Computed values

ZrTiCoIn (P4mm) by PET-OMat-S (machine-learned potential) => volume of the conventional unit cell 70.85 Å³, number of atoms in the cell 4, volume per atom 17.71 Å³
Ti3Bi (Cmcm) by DFT-r2SCAN => volume of the conventional unit cell (16 atoms) 301.0 Å³, volume per atom 18.81 Å³
Cu₂Cr₃HfSe₈ (R3̄m) by DFT-r2SCAN => volume of the conventional unit cell (hexagonal axes) 876.1 Å³, number of formula units Z 3
ZrMo₂N₃ (P6₃22) by DFT (LDA) => volume of the conventional unit cell (Z = 2) 124.2 Å³
Co2SiO4 (Imma) by DFT-HSE06 => volume of the conventional unit cell 552.2 Å³, number of formula units Z 8
Nb₃Mo₂Co (P4/mmm) by HISS => volume of the conventional unit cell (6 atoms) 94.21 Å³, volume per atom 15.70 Å³
ScSn₂BiO₆ (Imm2) by DFT-PBE => volume of the conventional unit cell (20 atoms) 309.2 Å³, volume per atom 15.46 Å³
MgIn2PbCl6 (R3) by DFT-HSE06 => volume of the conventional unit cell (hexagonal axes) 893.5 Å³, number of atoms in the cell 30